When GdSc3O6 [Pnma] is calculated with r2SCAN meta-GGA, the volume of the unit cell is 982.4 Å³ and the number of formula units Z is 8.
When As₁₀P₂Ru₄Th [C2/m, No. 12] is calculated with DFT (PBEsol), the volume of the unit cell (34 atoms) is 594.0 Å³.
When As₄Rh₄SeTe₃ [R3, No. 146] is calculated with r2SCAN meta-GGA, the volume of the unit cell (hexagonal axes) is 698.2 Å³ and the number of formula units Z is 3.
When titanium monosilicide [Cmmm, No. 65] is calculated with PET-MAD-S 1.6 (machine-learned potential), the volume of the unit cell (Z = 2) is 58.08 Å³.
When BaMgZnGa2 [I-4m2] is calculated with r2SCAN meta-GGA, the volume of the unit cell (Z = 2) is 237.0 Å³.
We ran DFT-LDA on Co₂FeGe [Fm-3m, No. 225] and found that its volume of the unit cell is 173.6 Å³ and its number of atoms in the cell is 16.
We ran r²SCAN+rVV10 on Ag₂MgSiTe₄ [I-4, No. 82] and found that its volume of the unit cell is 492.4 Å³ and its number of atoms in the cell is 16.
When Be₅Fe [F-43m, No. 216] is calculated with r2SCAN meta-GGA, the volume of the unit cell (Z = 4) is 202.3 Å³.